Computed values

We ran r2SCAN+DMFT at 600 K with a fixed double counting, paramagnetic, with an assumed rate for phonons on Al₃Co₂Mn₅V₂ (space group I-4m2, No. 119) (double counting: fixed, bands: r2scan, kelvin: 600) and found that its resistivity at 600 K by DMFT is 293 μΩ cm and its Seebeck coefficient at 600 K by DMFT is 29 μV/K.

When FeNi6Ge (space group Fm-3m) (double counting: fixed, bands: r2scan, kelvin: 600) is calculated with r2SCAN+DMFT at 600 K with a fixed double counting, paramagnetic, with an assumed rate for phonons, the resistivity at 600 K by DMFT is 128 μΩ cm and the Seebeck coefficient at 600 K by DMFT is 10.8 μV/K.